Simulation summary

Q: What does DFT (r2SCAN) give for Y$_{2}$Zr$_{2}$O$_{7}$ (#227)?
A: The electrons per atom (filled shells, Y 4d) is 1.1, the band centre from the valence band top (filled shells, Y 4d) is -2.52 eV, the electrons per atom (filled shells, Zr 4d) is 1.7, the band centre from the valence band top (filled shells, Zr 4d) is -3.08 eV, the electrons per atom (filled shells, O 2p) is 4.9 and the band centre from the valence band top (filled shells, O 2p) is -1.93 eV.

Task: estimate the r2SCAN+rVV10 result for Cs$_{2}$MgHg$_{2}$Te$_{4}$ (#12).
Answer: electrons per atom (filled shells, Cs 5p) 6.0, band centre from the valence band top (filled shells, Cs 5p) -8.80 eV, electrons per atom (filled shells, Hg 5d) 10, band centre from the valence band top (filled shells, Hg 5d) -6.85 eV, electrons per atom (filled shells, Te 5s) 1.9 and band centre from the valence band top (filled shells, Te 5s) -10.64 eV

Task: estimate the r2SCAN+rVV10 result for TlScGeBr6 (P312, no. 149).
Answer: electrons per atom (filled shells, Ge 4p) 1.6, electrons per atom (filled shells, Br 4p) 5.3 and band centre from the valence band top (filled shells, Br 4p) -2.27 eV

Q: What does DFT (r2SCAN) give for rhombohedral PbNb2O6 (R3m)?
A: The electrons per atom (filled shells, O 2p) is 4.8 and the band centre from the valence band top (filled shells, O 2p) is -2.27 eV.

Task: estimate the DFT (r2SCAN) result for Ho6Ni2Sn (Immm).
Answer: electrons per atom (filled shells, Sn 5p) 3.1 and band centre from the Fermi level (filled shells, Sn 5p) -2.52 eV

Task: estimate the DFT (r2SCAN) result for AgTeO$_{4}$ (#66).
Answer: electrons per atom (filled shells, Ag 4d) 9.4, band centre from the valence band top (filled shells, Ag 4d) -3.11 eV, electrons per atom (filled shells, Te 5s) 0.8, band centre from the valence band top (filled shells, Te 5s) -10.74 eV, electrons per atom (filled shells, Te 5p) 1.3 and band centre from the valence band top (filled shells, Te 5p) -6.53 eV

Q: What does DFT (r2SCAN) give for Hf$_{2}$ZrPd$_{4}$As$_{4}$ (#6)?
A: The electrons per atom (filled shells, As 4s) is 1.5, the band centre from the Fermi level (filled shells, As 4s) is -12.06 eV, the electrons per atom (filled shells, As 4p) is 3.7 and the band centre from the Fermi level (filled shells, As 4p) is -4.16 eV.

Q: What does DFT (r2SCAN) give for NaAc(TeO$_{3}$)$_{2}$ (#15)?
A: The electrons per atom (filled shells, Ac 6d) is 1.0, the band centre from the valence band top (filled shells, Ac 6d) is -2.96 eV, the electrons per atom (filled shells, Ac 5f) is 0.4, the band centre from the valence band top (filled shells, Ac 5f) is -2.46 eV, the electrons per atom (filled shells, Te 5s) is 1.3 and the band centre from the valence band top (filled shells, Te 5s) is -8.09 eV.